Simulation summary

According to r2SCAN+rVV10, cubic CePdBi intermetallic in F4̄3m has a formation energy relative to the convex hull of 0.0 meV atom⁻¹, an E_coh of 4.78 eV per atom, a theoretical density of 9.51 g cm⁻³ and an E_form (SOC) of -0.969 eV per atom.